Simulation summary

HSE06 with spin–orbit coupling run on potassium peroxide (Cmce), p-type conduction (remark: The holes are so heavy that they may hop rather than move in bands, which the calculation assumes) finished: maximum power factor divided by relaxation time at 300 K = 12 ×10¹⁰ W/(m K² s), maximum power factor divided by relaxation time at 600 K = 16 ×10¹⁰ W/(m K² s), maximum power factor divided by relaxation time at 900 K = 15 ×10¹⁰ W/(m K² s)